trirutile magnesium ditantalate, O self-interstitial by HSE06 (remark: further charges may be stable) → trap level E<sub>t</sub> − E<sub>v</sub> (2−/0) 2.59 eV, trap depth E<sub>c</sub> − E<sub>t</sub> (2−/0) 1.82 eV